- erbium sulfide Er₂S₃ (#62), absolute temperature 600 K: r²SCAN κ_lat (a axis) 1.5 W/mK, LTC along the b-axis 2.2 W/mK, c-axis phonon thermal conductivity kph 1.5 W/mK
- AlSiP (#156), absolute temperature 300 K: r²SCAN κ_lat 93 W/mK, phonon thermal conductivity of the isotopically pure crystal 94 W/mK, polycrystalline lattice thermal conductivity (100 nm grain size) 32 W/mK, lattice component of thermal diffusivity 57 mm²/s, isochoric heat capacity per unit volume 1.64 MJ/(m³ K), Cv-weighted anharmonic phonon linewidth as % of frequency 0.29